Ag2InSbO6 in Imma, orthorhombic / r²SCAN+rVV10 / net magnetic moment μ 0.0 μB/atom
NiSc3O6 in P-1, triclinic / HSE06 (remark: the magnetic order is undecided) / net magnetic moment μ 0.1 μB/atom